DFT results

Cl2 Hg1 Sn1 (R-3m)
functional: r2SCAN+rVV10
principal EFG component V_zz at the Sn site: 3.33 ×10²¹ V/m²
η of the EFG at Sn: 0.00
principal EFG component V_zz at the Cl site: -0.97 ×10²¹ V/m²
η of the EFG at Cl: 0.00
size of the Cl NMR quadrupolar coupling C_Q: 1.92 MHz
highest-frequency Cl NQR line: 0.962 MHz

Au4 Pd1 Sn3 Sr2 (P-4m2)
functional: r²SCAN
principal EFG component V_zz at the Sr site: 1.01 ×10²¹ V/m²
η of the EFG at Sr: 0.28
size of the Sr NMR quadrupolar coupling C_Q: 7.44 MHz
highest-frequency Sr NQR line: 1.23 MHz
principal EFG component V_zz at the Pd site: 2.31 ×10²¹ V/m²
η of the EFG at Pd: 0.00

Cs2LiMnO4 (Cmc21)
functional: r2SCAN+U
principal EFG component V_zz at the Li site: 0.114 ×10²¹ V/m²
η of the EFG at Li: 0.23
size of the Li NMR quadrupolar coupling C_Q: 0.110 MHz
highest-frequency Li NQR line: 0.055 MHz
principal EFG component V_zz at the Mn site: -0.80 ×10²¹ V/m²
η of the EFG at Mn: 0.17

Ag5 Ba2 La1 S6 (C2/m)
functional: r²SCAN
principal EFG component V_zz at the Ba site: 2.49 ×10²¹ V/m²
η of the EFG at Ba: 0.74
size of the Ba NMR quadrupolar coupling C_Q: 14.2 MHz
highest-frequency Ba NQR line: 7.73 MHz
principal EFG component V_zz at the La site: 3.59 ×10²¹ V/m²
η of the EFG at La: 0.90

Ag4 Au7 Ga1 (P-1)
functional: r²SCAN
principal EFG component V_zz at the Ga site: 16.8 ×10²¹ V/m²
η of the EFG at Ga: 0.51
size of the Ga NMR quadrupolar coupling C_Q: 69.3 MHz
highest-frequency Ga NQR line: 36.1 MHz

Cu2 La3 P4 Zn2 (P-3m1)
functional: r²SCAN
principal EFG component V_zz at the Cu site: 3.60 ×10²¹ V/m²
η of the EFG at Cu: 0.00
size of the Cu NMR quadrupolar coupling C_Q: 19.2 MHz
highest-frequency Cu NQR line: 9.59 MHz
principal EFG component V_zz at the Zn site: 1.19 ×10²¹ V/m²
η of the EFG at Zn: 0.00

Cu1 Sn2 Ti1 (P4/nmm)
functional: r²SCAN
principal EFG component V_zz at the Ti site: -1.44 ×10²¹ V/m²
η of the EFG at Ti: 0.00
size of the Ti NMR quadrupolar coupling C_Q: 8.58 MHz
highest-frequency Ti NQR line: 1.84 MHz
principal EFG component V_zz at the Cu site: 0.01 ×10²¹ V/m²

Sn1 Y1 (Cmcm)
functional: r²SCAN
principal EFG component V_zz at the Sn site: -15.8 ×10²¹ V/m²
η of the EFG at Sn: 0.20

Mo4 Si5 Ti2 (Ibam)
functional: r²SCAN
principal EFG component V_zz at the Ti site: -1.61 ×10²¹ V/m²
η of the EFG at Ti: 0.76
size of the Ti NMR quadrupolar coupling C_Q: 9.62 MHz
highest-frequency Ti NQR line: 1.93 MHz

Hf1 Ir2 Sr1 Ta1 (I-4m2)
functional: r²SCAN
principal EFG component V_zz at the Sr site: 4.42 ×10²¹ V/m²
η of the EFG at Sr: 0.00
size of the Sr NMR quadrupolar coupling C_Q: 32.6 MHz
highest-frequency Sr NQR line: 5.43 MHz
η of the EFG at Hf: 0.00

Ca2Pd4Ge3Sb (P-4m2)
functional: r²SCAN
principal EFG component V_zz at the Ca site: 0.62 ×10²¹ V/m²
η of the EFG at Ca: 0.35
size of the Ca NMR quadrupolar coupling C_Q: 0.614 MHz
highest-frequency Ca NQR line: 0.130 MHz
principal EFG component V_zz at the Sb site: -17.0 ×10²¹ V/m²
η of the EFG at Sb: 0.00

Ba2PdAuAl6 (R-3m)
functional: r²SCAN
principal EFG component V_zz at the Al site: -2.72 ×10²¹ V/m²
η of the EFG at Al: 0.60
size of the Al NMR quadrupolar coupling C_Q: 9.65 MHz
highest-frequency Al NQR line: 2.72 MHz

Be1 Te1 Zr1 (Cmmm)
functional: r2SCAN+rVV10
principal EFG component V_zz at the Be site: 0.25 ×10²¹ V/m²
η of the EFG at Be: 0.52
size of the Be NMR quadrupolar coupling C_Q: 0.325 MHz
highest-frequency Be NQR line: 0.170 MHz
principal EFG component V_zz at the Zr site: 1.06 ×10²¹ V/m²
η of the EFG at Zr: 0.87

HfIr3B4 (P63/m)
functional: r²SCAN
principal EFG component V_zz at the Hf site: 1.82 ×10²¹ V/m²
η of the EFG at Hf: 0.00
size of the Hf NMR quadrupolar coupling C_Q: 148 MHz
highest-frequency Hf NQR line: 31.7 MHz

As2 Sr1 Zn2 (I4/mmm)
functional: r²SCAN
principal EFG component V_zz at the Sr site: 0.52 ×10²¹ V/m²
η of the EFG at Sr: 0.00
size of the Sr NMR quadrupolar coupling C_Q: 3.84 MHz
highest-frequency Sr NQR line: 0.640 MHz
principal EFG component V_zz at the Zn site: -0.40 ×10²¹ V/m²
η of the EFG at Zn: 0.00

Ba6 In1 Pd1 Rh1 (P312)
functional: r²SCAN
principal EFG component V_zz at the Pd site: -1.19 ×10²¹ V/m²
η of the EFG at Pd: 0.00
size of the Pd NMR quadrupolar coupling C_Q: 19.0 MHz
highest-frequency Pd NQR line: 5.70 MHz
principal EFG component V_zz at the In site: 0.86 ×10²¹ V/m²
η of the EFG at In: 0.00

Cl6 Fr1 Sb1 (C2/c)
functional: r2SCAN+rVV10
principal EFG component V_zz at the Fr site: -4.05 ×10²¹ V/m²
η of the EFG at Fr: 0.17
principal EFG component V_zz at the Sb site: -1.37 ×10²¹ V/m²
η of the EFG at Sb: 0.50
size of the Sb NMR quadrupolar coupling C_Q: 18.0 MHz
highest-frequency Sb NQR line: 5.17 MHz

Ca1 Mn1 O6 Ru1 (P312)
functional: r2SCAN+U
principal EFG component V_zz at the O site: -3.38 ×10²¹ V/m²
η of the EFG at O: 0.95
size of the O NMR quadrupolar coupling C_Q: 2.09 MHz
highest-frequency O NQR line: 0.558 MHz

Na3 Ni2 O6 Os1 (C2/m)
functional: r2SCAN+U
principal EFG component V_zz at the Ni site: 0.42 ×10²¹ V/m²
size of the Ni NMR quadrupolar coupling C_Q: 1.65 MHz
highest-frequency Ni NQR line: 0.826 MHz

HfZr5C5 (C2/m)
functional: r²SCAN
principal EFG component V_zz at the Hf site: -1.05 ×10²¹ V/m²
η of the EFG at Hf: 0.03
size of the Hf NMR quadrupolar coupling C_Q: 85.9 MHz
highest-frequency Hf NQR line: 18.4 MHz

Cr1 Ge2 Ni9 (P4/mmm)
functional: r²SCAN
principal EFG component V_zz at the Cr site: 1.71 ×10²¹ V/m²
η of the EFG at Cr: 0.00
size of the Cr NMR quadrupolar coupling C_Q: 6.21 MHz
highest-frequency Cr NQR line: 3.10 MHz
principal EFG component V_zz at the Ge site: 0.34 ×10²¹ V/m²
η of the EFG at Ge: 0.00

Ge1 Pt9 Sn2 (P4/mmm)
functional: r²SCAN
principal EFG component V_zz at the Sn site: 0.86 ×10²¹ V/m²
η of the EFG at Sn: 0.00
principal EFG component V_zz at the Ge site: -1.30 ×10²¹ V/m²
η of the EFG at Ge: 0.00
size of the Ge NMR quadrupolar coupling C_Q: 6.16 MHz
highest-frequency Ge NQR line: 1.03 MHz

Cs2 Pd4 S17 U6 (P4/mnc)
functional: r²SCAN
principal EFG component V_zz at the Cs site: 5.38 ×10²¹ V/m²
η of the EFG at Cs: 0.00
size of the Cs NMR quadrupolar coupling C_Q: 0.446 MHz
highest-frequency Cs NQR line: 0.096 MHz

Br2 F3 Tl5 (C2/m)
functional: r2SCAN+rVV10
principal EFG component V_zz at the Br site: -3.83 ×10²¹ V/m²
η of the EFG at Br: 0.20
size of the Br NMR quadrupolar coupling C_Q: 28.6 MHz
highest-frequency Br NQR line: 14.4 MHz

Fe4 Si4 Y1 Zr1 (P4/mmm)
functional: r²SCAN
principal EFG component V_zz at the Fe site: -0.16 ×10²¹ V/m²
η of the EFG at Fe: 0.35

K1 Nb1 O4 Tl2 (Pmn21)
functional: r2SCAN+rVV10
principal EFG component V_zz at the Nb site: -1.88 ×10²¹ V/m²
η of the EFG at Nb: 0.14
size of the Nb NMR quadrupolar coupling C_Q: 14.5 MHz
highest-frequency Nb NQR line: 2.42 MHz

Ca1 Ge2 Pd1 Rh1 (I-4m2)
functional: r²SCAN
principal EFG component V_zz at the Pd site: 1.87 ×10²¹ V/m²
η of the EFG at Pd: 0.00
size of the Pd NMR quadrupolar coupling C_Q: 29.8 MHz
highest-frequency Pd NQR line: 8.94 MHz
principal EFG component V_zz at the Ge site: -3.76 ×10²¹ V/m²
η of the EFG at Ge: 0.85

Hf1 P1 Sb1 Ti1 (P63mc)
functional: r²SCAN
principal EFG component V_zz at the P site: 0.60 ×10²¹ V/m²
η of the EFG at P: 0.00

O7 Ti2 Y2 (C2/m)
functional: r²SCAN
principal EFG component V_zz at the Y site: 5.83 ×10²¹ V/m²
η of the EFG at Y: 0.95
principal EFG component V_zz at the Ti site: 3.07 ×10²¹ V/m²
η of the EFG at Ti: 0.33
size of the Ti NMR quadrupolar coupling C_Q: 18.4 MHz
highest-frequency Ti NQR line: 3.89 MHz

C1 Ti2 V1 Zn1 (P4/mmm)
functional: r²SCAN
principal EFG component V_zz at the Ti site: -11.8 ×10²¹ V/m²
η of the EFG at Ti: 0.10
size of the Ti NMR quadrupolar coupling C_Q: 70.6 MHz
highest-frequency Ti NQR line: 15.1 MHz
principal EFG component V_zz at the V site: -13.0 ×10²¹ V/m²
η of the EFG at V: 0.11

Ni3 S2 Te2 V1 (Cmm2)
functional: r²SCAN
principal EFG component V_zz at the S site: -5.84 ×10²¹ V/m²
η of the EFG at S: 0.03
size of the S NMR quadrupolar coupling C_Q: 9.81 MHz
highest-frequency S NQR line: 4.90 MHz

Ga1 Mg1 Sr1 (P4/nmm)
functional: r²SCAN
principal EFG component V_zz at the Sr site: 1.92 ×10²¹ V/m²
η of the EFG at Sr: 0.00
size of the Sr NMR quadrupolar coupling C_Q: 14.1 MHz
highest-frequency Sr NQR line: 2.36 MHz
principal EFG component V_zz at the Mg site: 0.26 ×10²¹ V/m²
η of the EFG at Mg: 0.00